Calculated properties

Task: estimate the PBEsol result for NbWAl (I4mm) (on the lattice of VWAl).
Answer: ρλ perpendicular to the c-axis 13.93 10⁻¹⁶ Ω m² and bulk resistivity × MFP, c direction 10.61 10⁻¹⁶ Ω m²